DFT results

La<sub>3</sub>BaAs<sub>3</sub>S in Pmmn
functional: r2SCAN meta-GGA
volume of the conventional unit cell: 2446 Å³
number of atoms in the cell: 80